Computed values

Formula & Symmetry & Method & Result \\
\hline
Ca$_{4}$BiSbI$_{2}$ & #10 & r²SCAN+rVV10 & mean Ca Bader volume 15.8 Å³; mean Bi Bader volume 54.7 Å³; mean Sb Bader volume 53.5 Å³; mean I Bader volume 52.7 Å³ \\
Ni$_{2}$GeSi & #31 & DFT-r2SCAN & K$_{0}$ 164 GPa \\